1. eta-Ni₃Ti (101̄1) surface, top layer TiNi, then Ni3Ti: r2SCAN work function 4.57 eV